Calculated properties

Crystal & Symmetry & Functional & Highest magnetic moment on any atom [Bohr magnetons] & Magnetization [T] & Energetic preference for ferromagnetism over the lowest-lying alternative ordering [meV per magnetic atom] \\
\hline
Cs2MnO3 & Cmcm & r2SCAN+U & 2.63 & 0.00 & -69.9 \\